Simulation summary

Ni3Ta2S8 (Pbam), molybdenum replacing tantalum, at the allowed chemical potentials that minimize its formation energy / r2SCAN with HSE06 band edges (remark: further charges may be stable) / defect formation energy with EF halfway between the VBM and CBM: 0.32 eV
Cu2TbLiP2 (P-3m1) / r2SCAN / temperature coefficient of resistance (TCR) at 300 K: 0.37 % per K / resistivity ρ at T = 77 K: 5.8 μΩ cm / electrical resistivity ρ at 300 K of a 8 nm wire oriented along the most favourable of the three axes: 140 μΩ cm / electronic mean free path λ at T = 300 K weighted by contribution to the current: 24 nm / Drude scattering time τ at 300 K: 34 fs / κel at 300 K from the Wiedemann–Franz relation: 20 W m⁻¹ K⁻¹
Sr4RuGaO8 (Cmmm) / HSE06 (remark: not the ground state) / theoretical highest occupied to lowest unoccupied eigenvalue gap: 2.251 eV / maximum local spin moment: 1.794 μ_B
Ca2AsI (R-3m) / HSE06 / theoretical band gap: 2.28 eV
Sc3InS6 (R3) / r2SCAN / mass per unit volume: 3.42 g/cm3 / energy relative to the most stable decomposition products: 45 meV/atom / cohesion energy: 5.02 eV per atom
PtRh8(110) surface (I4/mmm), 11.4 Å thick film / PBEsol / electronic density of states near the Fermi level (within about 0.2 eV): 1.482 states/eV per atom
Al3CuTi4 (P3m1) / HISS+SOC / electronic density of states near the Fermi level (within about 0.2 eV): 0.513 states/eV per atom
C9H9ClN2O2 (P-1), +1.6% (001) biaxial strain / rVV10 / theoretical lowest direct band-gap energy E_dir: 2.417 eV